Computed values

| Formula | Symmetry | Case | Functional | Remark | Result |
|---|---|---|---|---|---|
| Al₂Cu₂Ca | I4/mmm | - | r2SCAN | - | intensity reflection coefficient at 450 nm 56 %; intensity reflection coefficient at 550 nm 77 %; intensity reflection coefficient at 633 nm 77 %; intensity reflection coefficient at 650 nm 76 % |
| Al₂ZnCu₃ | Imma | - | r2SCAN | - | N(E) within ~0.4 eV of E_F 0.175 states/eV per atom |
| Al₂CeBa₃O₈ | P3̄m1 | - | HSE06 | - | computed band-gap energy 3.28 eV |
| Al₆Ir₅ | Immm | - | SCAN | doubtful: it includes the strain energy of another functional's geometry | formation energy -1.12 eV per atom |
| Al₂MgO₄ spinel | - | Li substitutional on Mg | DD-RSH-CAM | further charges may be stable | PL FWHM (300 K, electron capture, initial charge 0) 0.94 eV |
| Pd₄PtTa | P2/m | - | PBEsol | - | N(E) within ~0.4 eV of E_F 0.611 states/eV per atom; highest Γ-point phonon frequency of the simulation cell 220.8 cm⁻¹ |
| PbBrCl | Pnma | - | r2SCAN+rVV10 | - | formation energy -1.28 eV per atom |
| Al₁₀MgO₁₆ | R3m | - | r2SCAN | - | isochoric specific heat capacity (298 K) 0.780 kJ/(kg K) |
| Sr₂P | I4₁/amd | - | GAM | - | N(E) within ~0.2 eV of E_F 0.902 states/eV per atom |
| Al₃Mn | I4/mmm | - | r2SCAN | metallic, and in good metals electrons carry most of the heat | bulk-to-shear modulus ratio 1.42; longitudinal sound velocity 6.82 km/s; shear-wave speed c_s 4.11 km/s; mean acoustic wave velocity 4.54 km/s; Debye temperature 552 K; theoretical minimum κ_L 1.4 W/m-K |
| SrCuAu4Ga2 | R-3m | - | r2SCAN | - | occupation n_3d per Cu atom 9.8; E_F-referenced center of mass of the occupied Cu 3d partial DOS -2.55 eV; occupation n_5d per Au atom 9.7; E_F-referenced center of mass of the occupied Au 5d partial DOS -4.88 eV; occupation n_4s per Ga atom 1.5; E_F-referenced center of mass of the occupied Ga 4s partial DOS -6.44 eV |
| Mg2Co2AgZn5 | P4/mbm | - | r2SCAN | - | formation energy 0.01 eV per atom |
| Sn₂ZnO₅ | Cmcm | - | r2SCAN | - | electron polaron coupling constant α 1.49; polaron binding energy for electrons 84 meV; e⁻ polaron eff. mass 0.33 m0; valence-band Fröhlich constant 4.45; h⁺ polaron binding energy 267 meV; effective longitudinal optical phonon frequency 55 meV |
| ScYO₂S | P4mm | electrons as charge carriers | HSE06 + SOC | - | 600 K Seebeck coefficient when doped to 1e+18 carriers per cubic centimeter -629 uV/K; 600 K Seebeck coefficient when doped to 1e+19 carriers per cubic centimeter -432 uV/K; 600 K Seebeck coefficient when doped to 1e+20 carriers per cubic centimeter -241 uV/K; 600 K Seebeck coefficient when doped to 1e+21 carriers per cubic centimeter -104 uV/K |
| GaPtNb | F4̄3m | electrons as charge carriers | HSE06 + SOC | - | 900 K Seebeck coefficient when doped to 1e+18 carriers per cubic centimeter -517 uV/K; 900 K Seebeck coefficient when doped to 1e+19 carriers per cubic centimeter -386 uV/K; 900 K Seebeck coefficient when doped to 1e+20 carriers per cubic centimeter -205 uV/K; 900 K Seebeck coefficient when doped to 1e+21 carriers per cubic centimeter -99 uV/K |
| Zn₃BaSb₃ | R3̄ | - | r2SCAN+rVV10 | - | d_NN(Zn–Sb) 2.68 Å; d_NN(Ba–Sb) 3.45 Å |
| HfGe | Pnma | - | r2SCAN | - | N(E) within ~0.4 eV of E_F 0.260 states/eV per atom; highest Γ-point phonon frequency of the simulation cell 243.2 cm⁻¹ |
| Al₃Na₄Ge₃O₁₂Cl | P4̄3n | - | r2SCAN | - | square of the largest thickness-shear coupling factor k 3.0 %; maximum e_31,f 0.21 C/m²; energy harvesting figure of merit in the optimum orientation 0.99 GPa |
| NbMg₁₄Sb | Amm2 | Sb-121 Moessbauer spectrometry | r2SCAN | - | Sb isomer shift δ (vs. InSb) -0.07 mm/s; Sb quadrupole interaction eQV_zz -4.12 mm/s; EFG tensor eigenvalue V_zz for Sb 9.40 ×10²¹ V/m²; electric field gradient asymmetry η at the antimony nucleus 0.25 |
| HfGe on N-terminated diamond(001) | - | - | r2SCAN | - | interface energy per unit area 1.68 J/m2 |
| In₃Rh | P4₂/mnm | - | r2SCAN | - | Fermi-surface rms of the electron group velocity 0.55 ×10⁶ m/s; ħω_ln 7.1 meV; Allen–Dynes root-mean-square phonon frequency ω_2 9.9 meV; electron-phonon coupling constant λ times mean square phonon energy 42 meV²; phonon energy ħω where cumulative λ(ω) reaches λ/2 7.0 meV; high-energy cut-off of the phonon spectrum 29 meV |
| La2Rh4Sb3As | P-4m2 | 121Sb Mössbauer spectrum | r2SCAN | - | site-averaged isomer shift δ_IS (rel. to InSb) 1.88 mm/s |
| Rb2PbSn2Se4 | C2/m | - | SG4 | - | computed direct band gap 0.752 eV |
| MoLaN₃ | Pna2₁ | - | r2SCAN | - | elastic shear modulus 69 GPa; tensile modulus 181 GPa |